Simulation summary

Compound, Space group, Functional, Smallest same-spin direct gap from G0W0 on top of HSE06 [eV], Spin splitting of the conduction band edge (HSE06+G0W0) [eV], QP energy gap E_g from HSE06-based G0W0 [eV], "VBM spin splitting (G0W0, HSE06 starting point) [eV]"
CrSbO4, #65, G0W0@HSE06, 3.80, 0.00, 3.66, 0.00